Calculated properties

Compound; Symmetry; Method; Imaginary part of the interband dielectric function at 3 eV; Imaginary part of the interband dielectric function at 5 eV
Pd5Se; Cmmm; DFT (r2SCAN); 11; 5.3